Hf2AsN [R3m] by DFT-r2SCAN -> volume of the unit cell (hexagonal axes, 12 atoms) 183.2 Å³
SrCr3Ga5 [Amm2] by DFT-r2SCAN -> volume of the unit cell (Z = 2) 331.9 Å³, volume per atom 18.44 Å³
CdHg4Se5 [Imm2] by DFT-r2SCAN -> volume of the unit cell 588.4 Å³, number of formula units Z 2
HfVSi [P4/nmm] by LAK -> volume of the unit cell 97.50 Å³, number of formula units Z 2
Na3Pu3SnS8 [R-3m] by DFT-r2SCAN -> volume of the unit cell (hexagonal axes) 1117 Å³, number of atoms in the cell 45
CdMg4S2Te3 [Cm] by DFT-PBEsol -> volume of the unit cell (20 atoms) 576.0 Å³
BaTaO3 [R-3m] by SevenNet-l3i5 (machine-learned potential) -> volume of the unit cell (hexagonal axes) 211.4 Å³, number of formula units Z 3, volume per atom 14.09 Å³
CdFeGe2O6 [C2/c] by DFT-PBEsol -> volume of the unit cell (Z = 4) 474.6 Å³